Simulation summary

| Crystal | Space group | System | Functional | Remark | Result |
|---|---|---|---|---|---|
| amorphous Si50Ba33Ti17 oxide | - | - | r2SCAN+rVV10 | a learned potential made the glass | specific heat capacity in the harmonic approximation at 100 K 0.220 kJ/(kg K); specific heat capacity in the harmonic approximation at 150 K 0.311 kJ/(kg K); specific heat capacity in the harmonic approximation at 200 K 0.382 kJ/(kg K); specific heat capacity in the harmonic approximation at 250 K 0.439 kJ/(kg K); specific heat capacity in the harmonic approximation at 300 K 0.485 kJ/(kg K); specific heat capacity in the harmonic approximation at 400 K 0.551 kJ/(kg K) |
| C10H12MnN2O8S2 | P2_1/c | - | r2SCAN+rVV10 | - | valence band edge splitting ΔE_v between spin channels 2.26 eV; energy of the other spin channel's band edge above the conduction band minimum 0.12 eV |
| K3Au5In | Imma | - | r²SCAN | - | Au–In nearest-neighbor distance 2.68 Å; nearest-neighbour Au–Au distance 2.79 Å; K–Au nearest-neighbor distance 3.31 Å; nearest-neighbour K–K distance 3.53 Å |
| MoPt9Zn2 | P4/mmm | - | r²SCAN | - | Pt–Zn nearest-neighbor distance 2.71 Å; Mo–Pt nearest-neighbor distance 2.75 Å; nearest-neighbour Pt–Pt distance 2.75 Å |
| chalcopyrite zinc silicon nitride | - | - | r²SCAN | - | formation energy relative to the convex hull 7 meV/atom; energy of cohesion 4.89 eV atom⁻¹; calculated density 4.93 g cm⁻³ |
| Y7Bi3O10Cl10 | Pm | - | r²SCAN | - | bulk modulus 44 GPa |
| MgZnTe2O8 | P2 | - | GGA-PBEsol | - | Hill shear modulus 69.97 GPa; Young's modulus E in the Hill approximation 179.7 GPa; Poisson's ratio from the Hill-averaged bulk and shear moduli 0.284; polycrystalline longitudinal sound velocity 6.285 km s⁻¹; isotropic aggregate V_S 3.453 km s⁻¹; Debye temperature derived from elastic moduli 513.0 K |
| Sc3V2Si3 | P6_3/mcm | (0001) facet | r²SCAN | - | surface energy 1.69 J/m² |
| Sr2Pt2Sn | C2/c | - | r²SCAN | - | electronic density of states N(E_F) with SO coupling 0.50 per eV per atom |
| ordered Cd0.25Zn0.75O | P-4m2 | uniaxial strain ε = -0.5% along [001] | HSE06 | - | strain averaged over the two transverse directions 0.225 % |
| InPCl8 | I-4 | - | r2SCAN+rVV10 | - | cell volume per atom 29.8 Å³ per atom |
| copper trifluoride | - | two-dimensional crystal | GGA-PBEsol | - | max. atomic spin moment m_s 1.097 Bohr magnetons |